r²SCAN gives Pd2Te (space group No. 194) a B_0 of 119 GPa.
r²SCAN gives Fe2AuAl3 (space group P4/mmm) a B_0 of 128 GPa.